DFT results

formula, symmetry, method, result
RuPt5 intermetallic, Amm2, SevenNet-0 (machine-learned potential), volume of the unit cell 185.4 Å³; number of formula units Z 2
Zr8Ir5RhFe2 intermetallic, Cm, r2SCAN, volume of the unit cell 569.4 Å³; number of atoms in the cell 32